Calculated properties

| Compound | Space group | System | Theory | Remark | Theoretical E_gap [eV] | experiment |
|---|---|---|---|---|---|---|
| Ni3SbI3 | Pm, #6 | lattice fixed to that of Zn3SbI3 | HSE06 | doubtful | 0.00 | - |
| ZrTeF2 | Pmmn, #59 | lattice fixed to that of ThTeF2 | HSE06 | - | 0.76 | - |
| ZrNiSi (zirconium nickel silicide) | P-62m, #189 | lattice fixed to that of ZrRuSi | vdW-DF-C09 | - | 0.00 | - |
| CsMn(SCN)3 | P21/c, #14 | - | HSE06 | - | 4.24 | - |
| Al3BN4 | Cm, #8 | - | r²SCAN | - | 4.51 | - |
| BaSrSbBr | R3m, #160 | lattice fixed to that of BaSrSbI | GGA-PBEsol | - | 1.11 | - |
| Sr5O(AsO4)3 | P63/m, #176 | - | r²SCAN | - | 1.93 | - |
| La-Y-Al compound LaY3Al4 | P4/mmm, #123 | - | r²SCAN | - | 0.00 | - |
| Nd3TiSb5 (neodymium titanium antimonide) | P63/mcm, #193 | - | HSE06 | 4f levels left out | 0.00 | - |
| KBaMo6Se6 (potassium barium molybdenum selenide) | P-6, #174 | - | optB88-vdW | - | 0.00 | - |
| TlCdRhCl6 | P312 | - | HSE06 | - | 2.98 | - |
| Sc2InN3 | P-3m1 | at 2 GPa | r2SCAN0 | - | 3.11 | - |
| Ag2PdAuBr6 (silver palladium gold bromide) | P1, #1 | - | HSE06 | - | 1.09 | - |
| Ni6Zn2Ge (nickel zinc germanide) | P-62m, #189 | - | HSE06 | - | 0.00 | - |
| Cd2Be6S5Te3 | P3m1, #156 | - | GGA-PBEsol | - | 0.00 | - |
| bismuth sulfide | C2/m, #12 | - | HSE06 | - | 1.17 | Bi2S3 (Pnma): band gap 1.3 eV (298 K) |
| BaInOsO6 (barium indium osmium oxide) | P312, #149 | - | HSE06 | - | 1.34 | - |
| MgCdSe2 (magnesium cadmium selenide) | I-42d, #122 | - | DD-r2SCANH with spin-orbit coupling | - | 3.09 | - |
| AgLi2LaP2 (silver lithium lanthanum phosphide) | P-3m1, #164 | uniaxial [0001] strain of -3% | HSE06 | doubtful: the k-points may have missed a band edge, or a crossing of bands | 0.84 | - |
| barium metavanadate | Pnma, #62 | - | HSE06 | - | 4.39 | - |
| YAgS2 | C2 | (100) surface, 13.3 Å film | r2SCAN+D3(BJ)-ATM | - | 1.97 | - |
| In2Se2S | P61, #169 | - | HSE06 | - | 2.08 | - |
| Li2SrCaSb2 (lithium strontium calcium antimonide) | P-3m1, #164 | - | QSGW | - | 1.49 | - |
| InAl3Sb4 | Amm2 | - | HSE06 | - | 1.46 | - |
| PtCoGe | P3m1 | (11-20) surface, 6.1 Å film | BEEF-vdW | - | 0.00 | - |
| MgMnTe2 | R-3m | - | r²SCAN | - | 0.58 | - |
| C6H7Br4NTi | P21/c, #14 | - | r2SCAN+rVV10 | - | 2.34 | - |
| C11H17N3O3 | Pc, #7 | - | HSE06 | - | 4.22 | - |
| CaZn2(AsO4)2 | P-1 | - | r²SCAN | - | 3.66 | - |
| Fe-Ga compound Fe5Ga | Cmmm, #65 | - | r²SCAN | - | 0.00 | - |
| Pd-In compound PdIn2 | Fm-3m, #225 | - | r²SCAN | - | 0.00 | - |
| CuIn4AlTe8 (copper indium aluminum telluride) | P-42m, #111 | - | TASK | - | 1.09 | - |